Calculated properties

V2NbC2 in R-3m, no. 166 was studied in DFT (r2SCAN), where its energy above hull equals 64 meV/atom, its cohesive energy equals 6.77 eV/atom, its states at Fermi level equals 0.49 per eV per atom, its unenhanced Sommerfeld coefficient equals 5.75 mJ/(mol K²) and its density equals 6.53 g/cm³.

WHf6Sb2 in P-62m, no. 189 was studied in DFT (r2SCAN), where its energy above hull equals 83 meV/atom, its cohesive energy equals 6.02 eV/atom, its states at Fermi level equals 0.61 per eV per atom, its unenhanced Sommerfeld coefficient equals 12.96 mJ/(mol K²), its density equals 12.89 g/cm³ and its formation energy with spin-orbit coupling equals -0.320 eV/atom.

InCu3La3 in Cmcm, no. 63 was studied in DFT (r2SCAN), where its energy above hull equals 34 meV/atom, its cohesive energy equals 3.99 eV/atom, its states at Fermi level equals 0.87 per eV per atom, its unenhanced Sommerfeld coefficient equals 14.42 mJ/(mol K²) and its density equals 7.09 g/cm³.

Al3CuYGd2Si2 in Amm2, no. 38 was studied in DFT (r2SCAN), where its energy above hull equals 22 meV/atom, its cohesive energy equals 4.67 eV/atom, its states at Fermi level equals 0.41 per eV per atom, its unenhanced Sommerfeld coefficient equals 8.73 mJ/(mol K²) and its density equals 5.75 g/cm³.